Q: What does r2SCAN meta-GGA give for a (001)-oriented double perovskite SFMO surface [#87] (Sr2O2-terminated, with FeMoO4 beneath and, on the other side, FeMoO4-terminated, with Sr2O2 beneath)?
A: The mean surface energy is 1.22 J/m² and the mean tensile surface stress averaged over directions is 1.8 N/m.

Task: estimate the r2SCAN meta-GGA result for Ca2MgAl [Fm-3m].
Answer: elastic constant (C11) 46.7 GPa, elastic constant (C12) 27.4 GPa and elastic constant (C44) 41.0 GPa

Task: estimate the r2SCAN+U and HSE06 result for AlW2MoO8 (aluminum tungsten molybdenum oxide) [#13].
Answer: electronic permittivity 6.11, ionic permittivity 12.1, refractive index 2.47, birefringence 0.156, reflectance below the gap 0.180 and electronic polarisability 19.5 Å³ per formula unit

Task: estimate the r2SCAN+rVV10 result for BaSrCu2 intermetallic [#186].
Answer: absorption of a small sphere in water (400 to 700 nm) 39 μm²/μm³ and absorption of a small sphere in water (700 to 1350 nm) 7.0 μm²/μm³

Task: estimate the r2SCAN shifted to the HSE06 gap result for AsScTe [#62].
Answer: computed onset above band gap 0.10 eV, onset of direct absorption at 10 per μm 1.13 eV, direct absorption at 589 nm 47 per μm and efficiency of an ideal solar cell 0.5 μm thick by direct absorption 13.9 %

Q: What does r2SCAN+rVV10 with HSE06 band edges give for Fm-3m SrSe(100) on Fm-3m PbTe(100), fit 2?
A: The valence offset (film less substrate) is -0.889 eV and the conduction offset (film less substrate) is 1.67 eV.

Q: What does r2SCAN+U give for CaCoLaNbO6 [#7]?
A: The rms displacement at 298 K (Co, a) is 0.069 Å, the rms displacement at 298 K (Co, b) is 0.069 Å, the rms displacement at 298 K (Co, c) is 0.066 Å, the rms displacement at 298 K (Nb, a) is 0.062 Å, the rms displacement at 298 K (Nb, b) is 0.062 Å and the rms displacement at 298 K (Nb, c) is 0.062 Å.

Q: What does r2SCAN+U+rVV10 give for CoS2O6F2 (cobalt(II) fluorosulfate) [#147]?
A: The effective density of valence states at 300 K is 8.2e+20 per cm³, the distance to the next valence band of its spin is 0.02 eV and the distance to the valence top of the other spin is 0.33 eV.

Task: estimate the r2SCAN+rVV10 result for ZnInAlSe2S2 [C2].
Answer: volume 24 Å³/atom

Task: estimate the HSE06 hybrid DFT result for Ba3NiIr2O9 (barium nickel iridium oxide) [#194].
Answer: computed band gap 0.8 eV

Q: What does DFT (PBEsol) give for Ti5TaRu6 [Immm]?
A: The lowest optical phonon at the zone centre (negative if imaginary) is 131.8 cm⁻¹.

Task: estimate the r2SCAN+rVV10 result for C12H24Cl2CuMn2N4O8 [P-1].
Answer: mean Bader charge (N) -1.15 e, mean Bader charge (H) 0.18 e, mean Bader charge (Cu) 1.05 e, mean Bader charge (Mn) 1.49 e, mean Bader charge (C) 0.68 e and mean Bader charge (O) -1.29 e

Task: estimate the r2SCAN meta-GGA result for Ca3MgSi2O8 [P21/c].
Answer: static dielectric constant 16

Q: What does r2SCAN meta-GGA give for Li2HgO2 (lithium mercury oxide) [#166]?
A: The formation energy is -1.4 eV/atom.

Q: What does r2SCAN+rVV10 give for C10H12CuN2O8S2 [#14]?
A: The nearest neighbours (H–O) is 0.98 Å, the nearest neighbours (H–C) is 1.08 Å, the nearest neighbours (N–C) is 1.34 Å, the nearest neighbours (C–C) is 1.38 Å, the nearest neighbours (O–S) is 1.46 Å and the nearest neighbours (N–Cu) is 1.98 Å.

Q: What does r2SCAN meta-GGA give for Ag2AuBi intermetallic [#63]?
A: The reflectance (450 nm) is 62 %, the reflectance (550 nm) is 69 %, the reflectance (633 nm) is 68 % and the reflectance (650 nm) is 68 %.

Q: What does r2SCAN meta-GGA give for In2NP4Sc3 [#8] (remark: doubtful: the cell and its end members may not have kept one structure)?
A: The energy of mixing from In2Sc3N5 and In2Sc3P5 in the C2/m structure is 88.69 meV/atom.

Q: What does r2SCAN meta-GGA give for swedenborgite Be4NaO7Sb?
A: The bulk modulus is 199 GPa.

Q: What does r2SCAN meta-GGA give for CaMgZn2Al [I-4m2]?
A: The unscreened plasma energy of free electrons is 6.38 eV, the least unscreened plasma energy over polarisations is 6.26 eV, the lowest plasmon is 12.11 eV, the plasmonic quality −ε1/ε2 at 633 nm is 0.34, the sunlight absorbed by an opaque piece is 31 % and the daylight through a 10 nm film is 23 %.

Q: What does r2SCAN meta-GGA give for Li8Ta2O9 [P-1]?
A: The distance to the next valence band is 0.00 eV.

Q: What does r2SCAN meta-GGA give for CaPt3Al6 [P21/m]?
A: The states at Fermi level with spin-orbit coupling is 0.28 per eV per atom and the cohesive energy with spin-orbit coupling is 4.81 eV/atom.

Task: estimate the the Bethe-Salpeter equation (on r2SCAN's bands, from G0W0's gap) result for ZnTaO3 (zinc tantalum oxide) [#2].
Answer: computed photon energy of the first bright exciton (counted from G0W0's gap) 2.95 eV

Q: What does r2SCAN meta-GGA give for CaCu2F8 (calcium copper fluoride) [#97]?
A: The electron density of states mass is 7.4 m_e, the effective density of conduction states at 300 K is 5e+20 per cm³, the distance to the next conduction band is 0.06 eV, the hole mass is 7.2 m_e, the hole density of states mass is 11 m_e and the effective density of valence states at 300 K is 9.7e+20 per cm³.

Task: estimate the HSE06 + SOC result for the Hg0.3125Mg0.6875Se0.125Te0.875/CdTe0.8125S0.1875 heterojunction on Zn0.25Mg0.75Te(001).
Answer: electron barrier from the first layer into the second -0.209 eV, hole barrier from the first layer into the second -0.175 eV, computed first layer's gap 1.561 eV and computed second layer's gap 1.176 eV